First-principles data

[r²SCAN+rVV10] caesium silver antimony bromide (Cs2AgSbBr6) in P-3m1: orientation-averaged dn/dp = 58.83 10⁻³ per GPa, maximum stress-optic coefficient = 19.24 per TPa, maximum acousto-optic figure of merit M2 for longitudinal waves = 133 10⁻¹⁵ s³/kg, max. Brillouin FOM (n⁷p²/ρv) = 1008.2 10⁻⁹ m² s/kg